crystal & symmetry & case & functional & remark & formation enthalpy [eV/atom] \\
\hline
C$_{14}$H$_{10}$CuN$_{2}$O$_{8}$ & P$\bar{1}$, no. 2 & - & r2SCAN+rVV10 & - & -0.5 \\
HfNi$_{7}$ & Fm$\bar{3}$m, no. 225 & - & r²SCAN & - & -0.1 \\
Mn$_{4}$Se$_{8}$Sn & R$\bar{3}$m, no. 166 & spins ferromagnetic & GGA-PBEsol & - & -0.4 \\
Au$_{2}$CTi$_{2}$ & R$\bar{3}$m, no. 166 & - & r2SCAN+SOC & doubtful: it includes the strain energy of another functional's geometry & -0.7 \\